Simulation summary

Within r2SCAN+rVV10, Sn2InTlBr6 (R3) is found to have an in-plane (ab) hole effective mass of 1.7 m_0 and an effective mass of holes in the c direction of 8.9 m_0. Within DFT-r2SCAN, Rh2CaGe2 (I4/mmm) is found to have a superconducting transition temperature for μ* = 0.10 of 0.00 K and a superconducting transition temperature for μ* = 0.16 of 0.00 K. Within r2SCAN+rVV10, monoclinic HfO2 (11-1) grown on CdZnTe2 (100) [zincblende (110)] is found to have an ideal work of separation of 0.409 J m⁻², a shortest distance across the interface of 1.95 angstrom and an interface dipole Δ of 0.0436 eV. Within DFT-HSE06, a vacant selenium site (VSe) in SnAl4Se7 (Pc) (2a site at (0.37, 0.42, 0.69)) is found to have a (2+/0) CTL above the VBM of 0.88 eV, a (2+/0) CTL below the CBM of 2.33 eV, a (0/2−) CTL above the VBM of 2.62 eV and a (0/2−) CTL below the CBM of 0.59 eV. Cu2Fe3VP6O24 (P1) was studied in r2SCAN+U, where its nearest-neighbour P–O distance equals 1.50 angstrom, its nearest-neighbour V–O distance equals 1.79 angstrom, its nearest-neighbour Fe–O distance equals 1.90 angstrom and its nearest-neighbour Cu–O distance equals 1.99 angstrom. V15PaZn24O64 (Cm) was studied in DFT-r2SCAN, where its average volume per atom equals 11.2 Å³/atom. Cu3Ca2SrBaTlO9 (Pm) was studied in DFT-r2SCAN, where its electric field gradient V_zz at Tl equals -41.5 ×10²¹ V/m², its electric field gradient asymmetry η at the thallium nucleus equals 0.52, its electric field gradient V_zz at Ba equals -3.48 ×10²¹ V/m², its electric field gradient asymmetry η at the barium nucleus equals 0.08, its magnitude of the Ba quadrupole coupling constant equals 19.8 MHz and its highest zero-field quadrupole resonance frequency of the Ba nuclei equals 9.93 MHz. Within DFT-r2SCAN, ZrYbSi2O7 (C2) is found to have a m*_DOS (electrons) of 2.4 m_0, an electron effective density of states (Nc) at 300 K of 9.3e+19 cm^-3, an energy of the next conduction band above the lowest one of 0.21 eV and an energy separation between the two highest valence bands of 0.01 eV. AgCuSe2 (C2/m) was studied in r2SCAN+rVV10, where its shear modulus equals 14 GPa and its Young's modulus (Y) equals 38 GPa. Within DFT-r2SCAN, YCoSb (Pnma) is found to have a mean-field critical temperature of 600 K, a Weiss constant θ of 600 K and a magnon bandwidth W of 479 meV. Within DFT-r2SCAN, Au5Sb (P4/mmm) is found to have an average volume per atom of 19.0 Å³/atom. Within evGW@r2SCAN, TiZnCuAgSe4 (I-4) is found to have a calculated band-gap energy of 1.86 eV. Within r2SCAN+rVV10, C2H7N4SBr (P-1) is found to have a n(S 3p) per atom summed over filled states of 4.4, a mean energy of the filled sulfur 3p states measured from the valence band edge of -1.35 eV, a n(Br 4p) per atom summed over filled states of 5.7 and a mean energy of the filled bromine 4p states measured from the valence band edge of -0.76 eV. Nb2Cu3S8 (P-3m1) (at the lattice parameters of Pd3Nb2S8) was studied in HSE06+D3(BJ), where its calculated band-gap energy equals 0.99 eV. GaVTa (Imma) was studied in DFT-r2SCAN, where its formation enthalpy equals -0.28 eV per atom. TaHf2Mg3N6 (C2/m) was studied in DFT-r2SCAN, where its average volume per atom equals 10.9 Å³/atom.